{"formula": "Hf2Nb3Cu2", "sg": "No. 65", "xc": "r2SCAN", "calculated energy gap [eV]": 0.00}
{"formula": "TlAlOS", "sg": "No. 29", "xc": "r2SCAN+rVV10", "c-axis hole mass mh,c [m_e]": 0.52, "effective hole mass parallel to a [m_e]": 0.88, "effective hole mass parallel to b [m_e]": 17}
{"formula": "NaLaScSbO6", "sg": "No. 4", "xc": "HSE06", "net magnetization [μB per atom]": 0.00}
{"formula": "V5Cr4", "sg": "No. 139", "xc": "PBEsol", "calculated energy gap [eV]": 0.00}